DFT results

With r2SCAN, we obtain for Y<sub>2</sub>Mg<sub>3</sub>Rh<sub>2</sub> intermetallic (C2/m, #12) a unscreened plasma energy of free electrons of 4.07 eV, a least unscreened plasma energy over polarisations of 3.14 eV, a lowest plasmon of 11.48 eV, a plasmonic quality −ε1/ε2 at 633 nm of 0.28, a sunlight absorbed by an opaque piece of 38 % and a daylight through a 10 nm film of 28 %.
With r2SCAN with HSE06 band edges, we obtain for the H interstitial in baddeleyite TiO<sub>2</sub> (remark: further charges may be stable) a transition level above valence band (+1/0) of 3.44 eV and a transition level below conduction band (+1/0) of 0.40 eV.